{"compound": "NiAs-type MoN", "space_group": "P63/mmc", "method": "GGA-PBE", "volume of the conventional unit cell [Å³]": 40.20, "number of atoms in the cell": 4}
{"compound": "Sr₃BAsO₃", "space_group": "P6₃/mmc, No. 194", "method": "r²SCAN", "volume of the conventional unit cell (Z = 2) [Å³]": 314.1}